We ran HSE06 on NaTaSeS [P6₃mc] and found that its theoretical VBM–CBM gap is 0.96 eV. When a (110) film of Hf5RuRh4 (about 9 Å thick) is calculated with HSE06, the theoretical VBM–CBM gap is 0.00 eV. We ran HSE06 on a CrMoCN(112̄0) slab [P3m1] (7.0 Å film) and found that its theoretical VBM–CBM gap is 0.00 eV. We ran r2SCAN on HfTi₂C₃ [P3̄m1] and found that its theoretical VBM–CBM gap is 0.00 eV. We ran r2SCAN on Sm₂Bi₂Ti₃O₁₂ [I4/mmm] (remark: 4f levels left out) and found that its theoretical VBM–CBM gap is 2.53 eV. We ran HSE06 on RuCo₂Ni₂Si₁₀ [R3m] (at 6 GPa) and found that its theoretical VBM–CBM gap is 0.00 eV. We ran r2SCAN on PbGaF₅ [I4/m] and found that its theoretical VBM–CBM gap is 5.40 eV. When a slab model of the (110) surface of Nb₂IrPd (about 8 Å thick) is calculated with vdW-DF2, the theoretical VBM–CBM gap is 0.00 eV.